When Al2AsSb (P-4m2) is calculated with PBEsol (remark: doubtful), the mean electronic relative permittivity is 11.30, the mean lattice thermal conductivity at 300 K is 35.74 W/(m K), the lattice thermal conductivity across the c axis at 300 K is 37.72 W/(m K), the lattice thermal conductivity along the c axis at 300 K is 31.77 W/(m K), the mean lattice thermal conductivity at 300 K with a single isotope of each element is 36.33 W/(m K) and the long-wavelength refractive index (mean over directions) is 3.362.